Computed values

| formula | theory | remark | result |
|---|---|---|---|
| F-43m GaAs(111)B on P-3m1 La2O3(0001) | r2SCAN+rVV10 | - | separation work 0.943 J/m²; shortest interfacial contact distance 1.82 angstrom; interface dipole barrier 0.998 eV |
| Cu2ZnGeTe4(001) with a Sb2Se3(100) overlayer | r2SCAN+rVV10 | - | separation work 0.30 J/m²; shortest interfacial contact distance 2.42 angstrom |
| hexagonal GaN(11-20) with a TmAu(110) overlayer | r2SCAN+rVV10 | this method failed a lab check: work of separation | separation work 2.22 J/m² |
| cubic C(100) with a BaBr2(100) overlayer | r2SCAN+rVV10 | - | separation work 0.378 J/m²; shortest interfacial contact distance 2.99 angstrom; interface dipole barrier 0.110 eV |